Computed values

r2SCAN run on cesium tetrachloromercurate [Pnma] finished: cohesive energy = 2.66 eV atom⁻¹
RPA run on AlB2-type scandium diboride [P6/mmm], on the r2SCAN structure finished: cohesive energy = 5.92 eV atom⁻¹